DFT results

compound  symmetry  case  functional  remark  result
Zn₄Se₃S  P4̄3m, cubic  -  r²SCAN+rVV10  -  shear modulus 31 GPa; Young's modulus 81 GPa
ZrCrAs  P-62m  -  DFT-r2SCAN  -  magnetisation 0.58 T; spin polarisation at Fermi level 66 %
amorphous In₀.₁₄Ag₀.₀₉As₀.₀₅Se₀.₇₂  -  -  r²SCAN+rVV10  a learned potential made the glass; its conductivities tend to be high  Cahill-Pohl minimum thermal conductivity at 300 K 0.31 W/(m K); Cahill-Pohl minimum thermal conductivity at high temperature 0.32 W/(m K); longitudinal speed of sound 2.55 km/s; transverse speed of sound 1.32 km/s
Li₂NbO₃  C2/m, monoclinic  -  DFT-r2SCAN  -  energy above hull 76 meV/atom; cohesive energy 5.56 eV/atom; density 4.49 g/cm³
ScGaO₃  P6₃cm, hexagonal  hole carriers  r²SCAN + spin-orbit coupling  -  Seebeck coefficient at 300 K (doping 1e+18 per cm³) 774 μV/K; Seebeck coefficient at 300 K (doping 1e+19 per cm³) 575 μV/K; Seebeck coefficient at 300 K (doping 1e+20 per cm³) 378 μV/K; Seebeck coefficient at 300 K (doping 1e+21 per cm³) 187 μV/K
Ca₃BiN(110) covered by Al(110)  -  -  r²SCAN+rVV10  -  shortest distance across 1.90 Å; interface dipole 2.82 eV
SrNi6Ga12  R-3m  -  DFT-r2SCAN  -  mean Bader basin volume (Sr) 19.2 Å³; mean Bader basin volume (Ni) 14.1 Å³; mean Bader basin volume (Ga) 15.5 Å³
C₁₀H₁₂N₂O₃S  P1̄, triclinic  -  r²SCAN+rVV10  -  electron mass (at 5° from a) 3.8 m_e; electron mass (at 7° from the normal to the ab plane) 23 m_e
ScTaSbO6  P42nm  -  DFT-r2SCAN  -  plasma frequency 1.75 eV; rms Fermi velocity 3.07 ×10⁵ m/s; resistivity times mean free path 50.1 ×10⁻¹⁶ Ω m²; lowest plasma frequency 1.74 eV; highest plasma frequency 1.77 eV; resistivity times mean free path along best axis 49.3 ×10⁻¹⁶ Ω m²
CsPbRhCl6  P312  -  r²SCAN + spin-orbit coupling  -  valence spin splitting 91 meV; valence spin splitting coefficient α 0.28 eV Å; conduction spin splitting 2 meV
zinc-blende InSb  F-43m  -  r²SCAN+rVV10  -  mean phonon frequency (In) 114 cm-1; mean phonon frequency (Sb) 122 cm-1
C18H12Cl2N2O  P-1  -  r²SCAN + spin-orbit coupling  -  valence spin splitting 0.00 meV; valence spin splitting coefficient α 0.00 eV Å; conduction spin splitting 0.00 meV; conduction spin splitting coefficient α 0.00 eV Å